| Formula | Space group | System | Theory | Remark | Result |
|---|---|---|---|---|---|
| MgZrN2 | I41/amd | - | a thermal average over PBEsol's bands (fitted to HSE06's) | - | HSE06 conductivity effective mass of electrons 0.287 m_0 |
| TiPdNiAu | I-4m2 | - | EAM (force field) | - | cell volume per atom 15 A^3/atom |
| ZrHf3O | R3, rhombohedral | - | r2SCAN meta-GGA | - | K_0 142 GPa |
| Nb4RhC2 | Cmcm | - | r2SCAN meta-GGA | - | cell volume per atom 14 A^3/atom |
| Al2In3As5 | R3m, rhombohedral | +4.5% uniaxial strain along [0001] | DFT (PBEsol) | without LO-TO splitting | ω_max(Γ) 337 cm^-1 |
| CaMg3Ga4 | P4/mmm | - | r2SCAN meta-GGA | - | unscreened Drude plasma energy 6.58 eV; lowest unscreened intraband plasma energy over electric-field directions 6.12 eV; lowest plasmon energy 12.89 eV; negative of the ratio of the real to the imaginary part of the permittivity at 633 nm 2.5; solar absorptance of an opaque sample 17 %; fraction of daylight transmitted by a 10-nm-thick film 31 % |
| 2D heterostructure PtTe2/WTeSe | - | - | r2SCAN+rVV10 with HSE06 band edges | - | conduction band discontinuity ΔE_c (positive if higher in PtTe2) -0.0482 eV |
| ZnTiS3O12 | R3c, rhombohedral | negative charge carriers (e⁻) | HSE06 + SOC | - | Seebeck coefficient S at T = 900 K and doping concentration 1e+18 cm⁻³ -806 μV K⁻¹; Seebeck coefficient S at T = 900 K and doping concentration 1e+19 cm⁻³ -608 μV K⁻¹; Seebeck coefficient S at T = 900 K and doping concentration 1e+20 cm⁻³ -409 μV K⁻¹; Seebeck coefficient S at T = 900 K and doping concentration 1e+21 cm⁻³ -209 μV K⁻¹ |